DFT results

crystal	symmetry	theory	remark	result
LaBiMn<sub>2</sub>O<sub>6</sub>	#146	DFT-r2SCAN	-	unit cell volume (hexagonal axes) 362.1 Å³; number of atoms in the cell 30
TlPbSe2	P4/mmm	DFT-PBEsol	-	unit-cell volume (8 atoms) 219.6 Å³
LuNbO4	P4/nbm	DFT-r2SCAN	-	unit-cell volume (Z = 2) 140.2 Å³
Ba<sub>3</sub>Pb<sub>2</sub>Sn<sub>2</sub>Ge<sub>2</sub>	#2	r²SCAN+rVV10	-	volume of the conventional unit cell 301.1 Å³; number of formula units Z 1
Ga<sub>5</sub>Al<sub>2</sub>PAs<sub>6</sub>	#160	SevenNet-0 (machine-learned potential)	-	cell volume (hexagonal axes, 42 atoms) 976.2 Å³; volume per atom 23.24 Å³
Na<sub>2</sub>Li<sub>6</sub>PtO<sub>6</sub>	#148	DFT-r2SCAN	-	unit cell volume (hexagonal axes) 408.6 Å³; number of formula units Z 3
La<sub>2</sub>AgPb	#225	AM05	-	conventional cell volume (Z = 4) 463.4 Å³; volume per atom 28.96 Å³
HfTiSi<sub>4</sub>O<sub>12</sub>	#5	DFT-HSE06	-	volume of the unit cell 440.3 Å³; number of formula units Z 2; volume per atom 12.23 Å³
Cs<sub>4</sub>Mg<sub>2</sub>SnSi	#38	PBEsol+D3	-	unit cell volume 668.6 Å³; number of formula units Z 2
AlWRu	P3m1	DFT-PBE	-	volume of the conventional unit cell (Z = 1) 45.12 Å³; volume per atom 15.04 Å³
CuInSnTeSe<sub>3</sub>	#1	DFT-r2SCAN	-	volume of the unit cell 198.9 Å³; number of formula units Z 1
Ga<sub>2</sub>Al<sub>3</sub>As<sub>5</sub>	#160	PET-OMat-S+D3(BJ) (machine-learned potential)	-	unit cell volume (hexagonal axes, 30 atoms) 685.3 Å³
dipotassium peroxide	#189	BEEF-vdW	-	volume of the conventional unit cell 233.6 Å³; number of atoms in the cell 12
KNaLiP	R3m	MACE-MPA-0 (machine-learned potential)	-	unit cell volume (hexagonal axes) 319.6 Å³; number of atoms in the cell 12
AgBC4PN3	R3m	DFT-PBEsol	-	unit cell volume (hexagonal axes) 598.6 Å³; number of formula units Z 3; volume per atom 19.95 Å³
Sc<sub>2</sub>S<sub>5</sub>	#69	r²SCAN+rVV10	-	cell volume V (Z = 4) 661.6 Å³; volume per atom 23.63 Å³
YPt2Ge2	P4/nmm	PET-OMat-S (machine-learned potential)	doubtful: it relaxed to a cell whose proportions differ from the given one's by over 8%	cell volume 187.4 Å³; number of formula units Z 2
Sr<sub>2</sub>RhGa	#160	MACE-MPA-0 (machine-learned potential)	-	unit cell volume (hexagonal axes, Z = 3) 396.2 Å³
GeBiSbTe4	R3m	optB88-vdW	-	unit cell volume (hexagonal axes) 696.1 Å³; number of formula units Z 3; volume per atom 33.15 Å³
Ti<sub>2</sub>WP<sub>2</sub>	#127	vdW-DF2	-	unit cell volume (10 atoms) 152.8 Å³
VMo<sub>3</sub>Se<sub>8</sub>	#44	GFN1-xTB (tight binding)	doubtful: it relaxed to a cell whose proportions differ from the given one's by over 8%	unit cell volume 456.5 Å³; number of formula units Z 2
Nb<sub>4</sub>VC<sub>2</sub>N<sub>3</sub>	#187	rSCAN	-	conventional cell volume 108.2 Å³; number of formula units Z 1
TiRh3	Pm-3m	r²SCAN-L	-	cell volume 56.83 Å³; number of formula units Z 1; volume per atom 14.21 Å³
TaNbO<sub>5</sub>	#8	DFT-PBEsol	-	unit cell volume 193.7 Å³; number of atoms in the cell 14
BaPtAuBiSb	#11	MS0	-	unit cell volume (Z = 2) 257.3 Å³
HgSn<sub>4</sub>Se<sub>5</sub>	#166	PET-OMat-S (machine-learned potential)	-	cell volume (hexagonal axes) 813.4 Å³; number of atoms in the cell 30; volume per atom 27.11 Å³
HfIrAu	Cmcm	DFT-HSE06	-	unit cell volume (Z = 4) 212.1 Å³
NaLiMnI<sub>2</sub>Br<sub>2</sub>	#5	r²SCAN+rVV10	-	cell volume (Z = 2) 436.7 Å³
Ca<sub>4</sub>RhSn	#15	r²SCAN+rVV10	-	unit cell volume (Z = 4) 707.3 Å³
InAlSSe	#6	rVV10	-	volume of the unit cell 211.5 Å³; number of formula units Z 2
Fe<sub>2</sub>Co<sub>3</sub>	#139	DFT-PBE	-	conventional cell volume (Z = 2) 113.6 Å³
ScHf<sub>2</sub>Ru<sub>4</sub>Al	#166	DFT-r2SCAN	-	cell volume V (hexagonal axes) 379.2 Å³; number of formula units Z 3